Computed values

crystal	space group	method	result
Cs2(SH)Cl	P4/nmm	hybrid DFT (HSE06)	calculated direct gap E_g^dir 5.00 eV; calculated band gap including spin-orbit coupling 4.99 eV
Cs2K3O6Pu	C2/m, monoclinic	hybrid DFT (HSE06)	calculated direct gap E_g^dir 3.49 eV
Ba2Fe10NiO22Sn2	P-3m1, trigonal	hybrid DFT (HSE06)	calculated direct gap E_g^dir 2.73 eV; calculated band gap including spin-orbit coupling 2.72 eV
Ba3O5Si	P-43m, cubic	hybrid DFT (HSE06)	calculated direct gap E_g^dir 4.43 eV; calculated band gap including spin-orbit coupling 4.41 eV
AsCs2K	P63/mmc, hexagonal	hybrid DFT (HSE06)	calculated direct gap E_g^dir 0.88 eV; calculated band gap including spin-orbit coupling 0.67 eV
CrEuF6	Fm-3m, cubic	hybrid DFT (HSE06)	calculated direct gap E_g^dir 3.14 eV
GdCoTeO6	P-31c	hybrid DFT (HSE06)	calculated direct gap E_g^dir 4.60 eV; calculated band gap including spin-orbit coupling 4.58 eV
Al2AsSe4	P4/nnc, tetragonal	hybrid DFT (HSE06)	calculated direct gap E_g^dir 2.45 eV; calculated band gap including spin-orbit coupling 2.34 eV